First-principles data

Q: What does EAM (force field) give for Mo4Ta (space group I4/m, no. 87)?
A: The cell volume V is 160.1 Å³ and the number of atoms in the cell is 10.

Q: What does TM give for Co2BaSi2 (space group I4/mmm, no. 139)?
A: The cell volume V (10 atoms) is 180.1 Å³.